Simulation summary

With r2SCAN+D3(BJ), we obtain for rhombohedral Al1 P1 Se3 (space group R3, no. 146) an energy of formation of -0.5 eV per atom.
With HSE06, we obtain for tetragonal O4 Pb1 Sr3 (space group I4mm, no. 107) (remark: doubtful: it includes the strain energy of another functional's geometry) an energy of formation of -2.1 eV per atom.
Calculations on Ga3AlP3N (space group R3m) with r2SCAN yield an energy of formation of -0.5 eV per atom.
Calculations on monoclinic Ni5 Pd1 Se12 (space group C2/m, no. 12) with r2SCAN+rVV10 yield an energy of formation of -0.3 eV per atom.
Calculations on monoclinic La2 Sn2 Y3 (space group C2/m, no. 12) with r2SCAN yield an energy of formation of -0.6 eV per atom.
Calculations on monoclinic B5 Ba1 K1 O9 (space group P21/c, no. 14) with rev-vdW-DF2 yield an energy of formation of -2.7 eV per atom.
With r2SCAN, we obtain for orthorhombic Cs2 H5 Mg1 Rb1 (space group Immm, no. 71) an energy of formation of -0.3 eV per atom.
Calculations on tetragonal Au8 Ni4 Y1 (space group I4/mmm, no. 139) with r2SCAN yield an energy of formation of -0.2 eV per atom.